Compound, Symmetry, Theory, Result
GaAsSe4, "P-42c, No. 112", rVV10, unit-cell volume (Z = 2) 359.7 Å³
chalcopyrite BeSnP2, -, r2SCAN+rVV10, conventional cell volume 315.4 Å³; number of formula units Z 4
BaSrTiO4, "P4/nmm, No. 129", r²SCAN, cell volume 202.3 Å³; number of atoms in the cell 14; volume per atom 14.45 Å³
Ga6IrTeSe, "P-6, No. 174", r²SCAN, cell volume V (Z = 1) 181.4 Å³
anti-ReO3 Cu3N, -, r²SCAN, cell volume (4 atoms) 54.33 Å³; volume per atom 13.58 Å³
PdAuCu3In, "P3m1, No. 156", r²SCAN, unit-cell volume 87.22 Å³; number of atoms in the cell 6
Co3Sn2S2, R-3m, GGA-PBE, "unit cell volume (hexagonal axes, 21 atoms) 331.4 Å³; volume per atom 15.78 Å³"
NbVCl6, "Fdd2, No. 43", GGA-PBE, unit-cell volume 1622 Å³; number of atoms in the cell 64; volume per atom 25.35 Å³
GeSe2, "I4/mcm, No. 140", r²SCAN, conventional cell volume 270.3 Å³; number of formula units Z 4
Y3ScO6, "R-3, No. 148", r²SCAN, "cell volume (hexagonal axes, 60 atoms) 846.0 Å³"
Cd2HgZnTeSe2S, Pm, r²SCAN, unit cell volume 222.5 Å³; number of atoms in the cell 8
BaPb3O4, "Cmmm, No. 65", vdW-DF2, cell volume (16 atoms) 330.7 Å³